DFT results

Formula; Symmetry; Case; Functional; Result
Zr4CuGe; P4/mcc, #124; -; DFT-r2SCAN; "CIELAB lightness L* 79; CIE 1976 a* coordinate 0.00; CIELAB b* 8; CIELAB chroma 8"
Sr2AgIn4Al3; P-4m2, #115; -; DFT-r2SCAN; "CIELAB lightness L* 82; CIE 1976 a* coordinate -1; CIELAB b* -3; CIELAB chroma 3"
ZrCoIrIn; F-43m, #216; (110) face, ZrCoIrIn-terminated, with ZrCoIrIn beneath; DFT-r2SCAN; electron work function 4.22 eV
Sc6Ge2AsTe3; C2/m; -; DFT-r2SCAN; "unscreened free-carrier plasma energy ħω_p 2.92 eV; lowest of the three principal unscreened plasma energies 2.55 eV; lowest plasmon energy ħω_pl 16.57 eV; interband absorption edge 0.59 eV; solar energy absorption of an opaque layer 59 %; VLT (10 nm film) 37 %"
V3O4F2; Pmn2_1, #31; -; r²SCAN+U; "effective density of states for holes at T = 300 K 1.4e+20 cm⁻³; splitting between the top valence band and the next same-spin band 0.00 eV; energy separation between the spin-up and spin-down valence-band maxima 2.36 eV"
K2InVCl6; P-1, #2; -; r²SCAN+U+rVV10; "electron DOS effective mass 7.4 mₑ; electron effective density of states (Nc) at 300 K 5e+20 cm⁻³; energy offset of the next same-spin conduction band 1.18 eV; hole effective mass 0.94 mₑ; hole DOS mass mdh 1.3 mₑ; effective density of states for holes at T = 300 K 3.7e+19 cm⁻³"
La3Ag3Si2Ge; P-62m, #189; -; DFT-PBEsol; bulk elastic modulus 80 GPa
ordered Ba0.5Sr0.5MoO4; I-4m2, #119; -; DFT-r2SCAN; heat of formation -2.72 eV/atom